| Formula | Symmetry | Case | Functional | Remark | Result | experimental value |
|---|---|---|---|---|---|---|
| Ca6Cu2Sn | No. 71 | - | DFT (r2SCAN) | - | electrons per atom (filled shells, Cu 3d) 9.9; band centre from the Fermi level (filled shells, Cu 3d) -2.99 eV; electrons per atom (filled shells, Sn 5s) 1.8; band centre from the Fermi level (filled shells, Sn 5s) -7.02 eV; electrons per atom (filled shells, Sn 5p) 4.4; band centre from the Fermi level (filled shells, Sn 5p) -1.58 eV | - |
| Sc4SbTe4 | No. 12 | under uniaxial strain of -3% in the [001] direction | hybrid DFT (HSE06) | - | calculated band gap 0.00 eV | - |
| In2Ge3Sb2 | Pc | - | r2SCAN+rVV10 | - | calculated band gap 0.31 eV | - |
| P63mc ZnS(10-10) [4H polytype] on Fm-3m NaBr(110) | - | - | r2SCAN+rVV10 with HSE06 band edges | - | valence offset (film less substrate) 1.19 eV; conduction offset (film less substrate) -0.70 eV | - |
| PtS2Cl8 | P21/c | - | r2SCAN+rVV10 | - | electron density of states mass 3.2 m_e; effective density of conduction states at 300 K 1.4e+20 per cm³; distance to the next conduction band 0.00 eV; hole mass 3.2 m_e; hole density of states mass 7.7 m_e; effective density of valence states at 300 K 5.4e+20 per cm³ | - |
| Si30Ta5.3O47.9N16.8 glass | - | - | hybrid DFT (HSE06) | a learned potential made the glass | calculated gap with tail states 3.308 eV | - |
| Rh2MnIn | No. 123 | - | DFT (r2SCAN) | - | states at the Fermi level per eV per atom of its element (Rh 4d) 0.29; states at the Fermi level per eV per atom of its element (Mn 3d) 0.22; states at the Fermi level per eV per atom of its element (In 5s) 0.010; states at the Fermi level per eV per atom of its element (In 5p) 0.13 | - |
| Ga4P2AsSb | No. 156 | - | hybrid DFT (HSE06) | - | calculated smallest direct gap 0.337 eV | - |
| Tb11Au4In9 | No. 65 | - | DFT (r2SCAN) | - | volume 25.2 Å³ per atom | - |
| L10 MnIr | P4/mmm | - | DFT (r2SCAN) | - | field gradient Vzz (Mn) -0.96 ×10²¹ V/m²; field gradient's asymmetry (Mn) 0.00; quadrupole coupling size (Mn) 7.69 MHz; highest NQR line (Mn) 2.31 MHz | - |
| low clinoenstatite magnesium metasilicate | - | - | hybrid DFT (HSE06) | - | calculated least direct gap 6.72 eV; calculated band gap with spin-orbit coupling 6.72 eV | MgSiO3 (enstatite, Pbca): band gap = 8.8 eV (300 K, normal-incidence specular reflectance) |
| La2Si2O7 glass | - | La-site vacancy (VLa), average over sites | DFT (r2SCAN) | the same calculation in HSE06 failed its lab check; a learned potential made the glass | transition level above valence band (-1/-2) 1.63 eV; transition level above valence band (-2/-3) 0.90 eV; transition level above valence band (-1/-3) 1.27 eV | - |